Calculated properties

r2SCAN with HSE06's shift gives a-ZnO–In$_2$O$_3$–SnO$_2$ (82.6 mol% ZnO, 8.7 mol% In$_2$O$_3$, 8.7 mol% SnO$_2$) (remark: a learned potential made the glass) a refractive index at 633 nm of 2.138. r2SCAN with HSE06's shift gives a-SnO$_2$–In$_2$O$_3$–ZnO (57.3 mol% SnO$_2$, 17 mol% In$_2$O$_3$, 25.7 mol% ZnO) (remark: a learned potential made the glass) a refractive index at 633 nm of 2.083. r2SCAN with HSE06's shift gives a-(ZnO)$_{0.56}$(SiO$_2$)$_{0.24}$(SnO$_2$)$_{0.2}$ (remark: a learned potential made the glass) a refractive index at 633 nm of 1.869. r2SCAN with HSE06's shift predicts that amorphous Si36H32N32 at 2.284 g/cm³ (remark: a learned potential made the glass; this method failed a lab check: refractive index) has a refractive index at 633 nm of 2.111. r2SCAN with HSE06's shift gives a-(ZnO)$_{0.637}$(In$_2$O$_3$)$_{0.137}$(Ga$_2$O$_3$)$_{0.112}$(WO$_3$)$_{0.112}$ (remark: a learned potential made the glass) a refractive index at 633 nm of 2.014.